Simulation summary

Within r²SCAN, AlO2Rh in P6_3/mmc is found to have a mean field temperature of 133 K, a Curie Weiss temperature of 133 K and a magnon bandwidth of 284 meV.
Within r²SCAN, InTi2Zn in P4/mmm is found to have a mean field temperature of 533 K, a magnon bandwidth of 548 meV, a fastest magnon speed of 36 km/s and a slowest magnon speed of 15 km/s.
MFM-300(V) (C16H8O10V2) was studied in r2SCAN+rVV10, where its mean field temperature equals 107 K, its Curie Weiss temperature equals -107 K, its magnon bandwidth equals 28 meV and its fastest magnon speed equals 13 km/s.
Cr2CuO6 in P-1 was studied in r²SCAN, where its mean field temperature equals 348 K.